Crystal  Symmetry  System  Method  Result
TiTaMoRh  #216  -  r2SCAN meta-GGA  bulk modulus K 228 GPa
AgSc(SO₄)₂  #12  -  r2SCAN meta-GGA  upper limit of the phonon spectrum 1281 cm^-1; ω_LO,max at Γ 1281 cm^-1; phonon band centre 478 cm^-1; Debye temperature from the first moment of the phonon density of states 917 K; maximum phonon gap width Δω_max 328 cm^-1; phonon zero-point energy E_ZP 88.9 meV per atom
Y4CNS2  P2/m  -  r2SCAN meta-GGA  density of electronic states at ε_F 0.21 per eV per atom
CoSb2O4  P42/m  at 300 K  r²SCAN+U  lattice contribution to the thermal conductivity along a within one grain of size 100 nm 1.9 W/(m K); lattice contribution to the thermal conductivity along b within one grain of size 100 nm 1.9 W/(m K); lattice thermal conductivity κ_L of an individual 100 nm crystallite along the c axis 2.6 W/(m K)
CsPt(SO₄)₂  #2  -  r2SCAN meta-GGA  net magnetization 0.00 μ_B/atom
BaSnP  #129  -  r²SCAN+rVV10  first-neighbor distance r(Sn–P) 2.45 Å; first-neighbor distance r(Ba–P) 3.21 Å
TlCrP₂Se₇  #5  -  r²SCAN+rVV10  net magnetization 0.00 μ_B/atom
TaCoPd  #63  -  r2SCAN meta-GGA  5d-projected local density of states at the Fermi level per eV per tantalum atom 0.52; 3d-projected local density of states at the Fermi level per eV per cobalt atom 0.44; 4d-projected local density of states at the Fermi level per eV per palladium atom 0.16